Computed values

Calculations on gallium(III) antimonide-I with PBE+D4 yield a unit cell volume of 231.0 Å³, a number of atoms in the cell of 8 and a volume per atom of 28.87 Å³. With r²SCAN, we obtain for AlOBr (aluminum oxide bromide) (space group Pmmn, #59) a conventional cell volume of 102.2 Å³ and a number of formula units Z of 2.